La3Fe8B6 (Fmmm); DFT (r2SCAN); 2p-projected electron count per B site in the occupied bands: 2.7; normalized first moment of the occupied B 2p projected density of states about E_F: -3.35 eV
In2SiTe (I-42d); hybrid DFT (HSE06); computed smallest direct band-gap energy E_g,dir: 1.10 eV; computed SOC-corrected band gap: 0.94 eV; computed min. direct gap (incl. SOC): 0.94 eV
TlCuTiTe3 (P21/m); r2SCAN+rVV10 shifted to the HSE06 gap; long-wavelength index of refraction: 4.47; electronic contribution to the dielectric constant: 20.0; RI at 589 nm: 4.27; birefringence Δn at long wavelengths: 1.473; birefringence (λ = 589 nm): 0.593; direct-transition absorption onset at α = 1 × 10⁴ cm⁻¹: 0.55 eV
MnPd5Si (P4/mmm); r2SCAN+rVV10; incompressibility: 175 GPa
Th5Np3S8 (R-3m); DFT (r2SCAN); incompressibility: 109 GPa
C3I3N3 (R-3c), 3 GPa; r2SCAN+D3(BJ); mean atomic volume: 19 Å3/atom
AgSbSeS (R3m); r2SCAN+D4; mean atomic volume: 22 Å3/atom
Rh2FeAl (Fm-3m); DFT (r2SCAN); imaginary part of the interband dielectric function at 3 eV: 23; imaginary part of the interband dielectric function at 5 eV: 5.6
h-BN (P63/mmc), B on N's site next to a vacancy of N; hybrid DFT (HSE06) (remark: B_N–v_N(-1) has rearranged away from the named sites); trap level E_t − E_v (−/0): 3.57 eV; trap depth E_c − E_t (−/0): 1.98 eV
CsCaZnF6 (C2/m); hybrid DFT (HSE06); computed bandgap energy: 0.7 eV
c-In2O3, Ge_In-N_O; hybrid DFT (HSE06) (remark: the host may rearrange around Ge_In–N_O(+5); Ge_In–N_O(+5) may not be converged; N_O(+5) may not be converged); pairing energy for Fermi level at the host's own trapped hole's level (positive = bound): -1.00 eV
Mg3FeCr8O16 (P1); hybrid DFT (HSE06); magnitude of the largest Fe magnetic moment within atomic spheres: 3.32 μB; magnitude of the largest Cr magnetic moment within atomic spheres: 2.47 μB